r2SCAN run on YRhB2O6 (C2/c) finished: magnetic moment = 0.00 μB per formula unit
r2SCAN+rVV10 run on Fe2TaSi (Fm-3m) finished: magnetic moment = 0.00 μB per formula unit
HSE06 run on CoNiCu4 (P4/mmm) (remark: another spin order may be lower) finished: magnetic moment = 2.86 μB per formula unit
PBEsol+SOC run on Y3MnAl3Si2 (P-62m) (remark: other calculations of this phase find no net moment) finished: magnetic moment = 2.00 μB per formula unit